Within spin-polarised G0W0@r2SCAN+U, NaV2O4 in C2/c (start: r²SCAN+U) is found to have a lowest empty d level relative to the conduction band minimum (G0W0 on top of r²SCAN+U) of 0.00 eV.